Calculated properties

Q: What does DFT (r2SCAN) give for Hg$_2$RbFr$_2$F$_7$ (I4/mmm)?
A: The calculated band gap is 1.82 eV.

Task: estimate the MS0 result for GaRuTi (P-62m).
Answer: calculated band gap 0.00 eV

Task: estimate the EV93 result for TaHfScO$_6$ (P-31c) (under biaxial strain of -1.5% in the (0001) plane).
Answer: calculated band gap 3.91 eV

When NbTe2 (phase not stated) is measured, the band gap is 0 eV (metallic, no gap).
Task: estimate the HSEsol result for 1T-NbTe$_2$ (P-3m1).
Answer: calculated band gap 0.00 eV

Task: estimate the DFT (r2SCAN) result for ScMgNi5 (P4/nmm).
Answer: calculated band gap 0.00 eV

Task: estimate the hybrid DFT (HSE06) result for CrHgAsO$_6$ (P312).
Answer: calculated band gap 1.05 eV

Q: What does r²SCANh give for GaMnCsF$_7$ (C2)?
A: The calculated band gap is 2.82 eV.

Q: What does hybrid DFT (HSE06) give for CuSiF6 (P-1)?
A: The calculated band gap is 4.76 eV.